Calculated properties

[r²SCAN+rVV10] CuCoTiSi (No. 216): total magnetic moment = 0.00 μB/formula unit
[PBEsol] ThCr2Si2-type Co2SrP2 (No. 139): total magnetic moment = 0.62 μB/formula unit
[r²SCAN+rVV10] GdRbSiSe4 (No. 4): total magnetic moment = 0.00 μB/formula unit
[r²SCAN+rVV10] LiBaBi (P-62m): total magnetic moment = 0.00 μB/formula unit
[r2SCAN] Co6MnTiSc4 (No. 164) (remark: doubtful; another spin order may be lower): total magnetic moment = 6.23 μB/formula unit
[r²SCAN+rVV10] Zn3Te2Se (No. 9): total magnetic moment = 0.00 μB/formula unit
[r²SCAN+rVV10] Cu29S4 (No. 99): total magnetic moment = 0.00 μB/formula unit
[LDA] GaCoPt (No. 12) (remark: another spin order may be lower): total magnetic moment = 0.99 μB/formula unit
[PBEsol] Hf2ScCaON3 (No. 129): total magnetic moment = 0.00 μB/formula unit
[r2SCAN] CeRu3C (Pm-3m): total magnetic moment = 0.00 μB/formula unit
[r2SCAN] Al2Ga3SiSb4 (No. 5): total magnetic moment = 0.00 μB/formula unit
[r2SCAN] Sr10(AsO4)6(O2) (P-3): total magnetic moment = 0.00 μB/formula unit